First-principles data

When BiAgFr2Br6 (Fm-3m) is calculated with DFT-PBEsol, the cell volume V is 1410 Å³, the number of formula units Z is 4 and the volume per atom is 35.25 Å³.
When TiRu3 (Pm-3m) is calculated with DFT-PBEsol, the cell volume V (4 atoms) is 55.07 Å³.
When Al3GaIn4Te8I4Br4 (P3m1) is calculated with r²SCAN+rVV10, the cell volume V is 860.6 Å³ and the number of formula units Z is 1.
We ran DFT-r2SCAN on Th2O(PO4)2 (Cmce) and found that its cell volume V (Z = 4) is 863.7 Å³.
We ran r²SCAN+U on InFeCaO4 (Cmcm) and found that its cell volume V (28 atoms) is 392.6 Å³.
When LiBH4 (lithium tetrahydridoborate) (P212121) is calculated with DFT-r2SCAN, the cell volume V (Z = 4) is 201.1 Å³.
We ran DFT-PBEsol on Ga3Ni3Ru2FeMn3 (Imm2) and found that its cell volume V (24 atoms) is 290.4 Å³.
We ran PBE+U on NaEuSn (P63mc) and found that its cell volume V (24 atoms) is 767.8 Å³ and its volume per atom is 31.99 Å³.
When BeHg3S4 (I-42m) is calculated with MACE-MPA-0 (machine-learned potential), the cell volume V is 367.3 Å³ and the number of formula units Z is 2.
When FeCr5Ta6 (Immm) is calculated with DFT-r2SCAN, the cell volume V (Z = 2) is 351.8 Å³ and the volume per atom is 14.66 Å³.
We ran DFT-HSE06 on ReV2LiO9 (P4/n) and found that its cell volume V is 443.3 Å³ and its number of formula units Z is 2.
When Zr2In2N (R-3m) is calculated with DFT-PBEsol, the cell volume V (hexagonal axes) is 282.0 Å³ and the number of atoms in the cell is 15.
We ran DFT-r2SCAN on NiGe64 (R-3m) and found that its cell volume V (hexagonal axes) is 4411 Å³, its number of formula units Z is 3 and its volume per atom is 22.62 Å³.
When CdI2-type palladium ditelluride is calculated with vdW-DF-cx, the cell volume V is 72.45 Å³ and the number of formula units Z is 1.
When AuTa4C2P (P-6m2) is calculated with OFR2, the cell volume V is 112.3 Å³ and the number of formula units Z is 1.
When Ti2HfPb3O9 (Cmmm) is calculated with DFT-PBEsol, the cell volume V (Z = 2) is 383.4 Å³.